| crystal | space group | case | functional | remark | calculated band gap [eV] |
|---|---|---|---|---|---|
| (NbxMo1−x)2O5 (x = 0.75) | C2/c, no. 15 | chemically disordered alloy | DFT-HSE06 | - | 1.09 |
| C32H30N10O4S2 | P-1, no. 2 | - | DFT-HSE06 | - | 2.99 |
| Ag2Al2Te3S | C2, no. 5 | - | DFT-HSE06 | - | 2.16 |
| AgAl3Bi2Se2 | P-4m2 | at 2 GPa | sX-LDA | doubtful: the gap is so narrow that the bands may be crossed or inverted | 0.14 |
| BaSrLaRuO6 | R3, no. 146 | - | PBE0 | not the ground state | 3.08 |
| MgSi | Cmcm, no. 63 | - | DFT (LDA) | - | 0.00 |
| Al5GaP5As | Pmm2, no. 25 | under +2.25% shear between [001] and [010] | DFT-HSE06 | - | 2.03 |
| NaGaSn2N4 | I-42m, no. 121 | - | DFT-HSE06 | - | 1.58 |